First-principles data

PBEsol predicts that Au2 Bi1 Ge2 Sb1 [Pm, monoclinic] (-0.5% axial strain in the [001] direction) has an electronic density of states near the Fermi level (within about 0.2 eV) of 0.436 states/eV per atom.

r2SCAN+rVV10 predicts that the (110) surface plane of FeAl (iron monoaluminide) [Imma, orthorhombic] (9.6-Å-thick slab) has an electronic density of states near the Fermi level (within about 0.2 eV) of 0.548 states/eV per atom, a near-EF spin polarization of -33.71 % and a largest single-site spin moment (m_max) of 2.936 Bohr magnetons.

r2SCAN predicts that DyPtPb [F-43m] (on the lattice of DyAuPb) has an electronic density of states near the Fermi level (within about 0.2 eV) of 3.189 states/eV per atom, a mean magnitude of the group velocity on the Fermi surface of 1.056 10⁵ m/s, a near-EF spin polarization of -72.41 % and a largest single-site spin moment (m_max) of 4.742 Bohr magnetons.

r2SCAN predicts that the (110) surface plane of Ir1 Rh1 W2 [P4/mmm, tetragonal] (5.8-Å-thick slab) has an electronic density of states near the Fermi level (within about 0.2 eV) of 0.815 states/eV per atom.

PBEsol gives ZrPdSi [P63mc] an electronic density of states near the Fermi level (within about 0.2 eV) of 0.280 states/eV per atom.

HSE06 predicts that AgRh2CoAl4 [R-3m] has an electronic density of states near the Fermi level (within about 0.2 eV) of 0.361 states/eV per atom.

r2SCAN predicts that Sc2VAlN [P4/mmm] has an electronic density of states near the Fermi level (within about 0.2 eV) of 0.501 states/eV per atom, a near-EF spin polarization of -12.65 %, a largest single-site spin moment (m_max) of 1.348 Bohr magnetons, a Drude plasma energy ħω_p averaged over directions of 3.272 eV, a basal-plane Drude plasma energy ħω_p of 3.013 eV and a Drude plasma frequency for light polarized along c of 3.738 eV.

HISS predicts that Cu1 Ni3 Sn3 [Cm, monoclinic] (at the lattice parameters of AuNi3Sn3) has an electronic density of states near the Fermi level (within about 0.2 eV) of 0.323 states/eV per atom.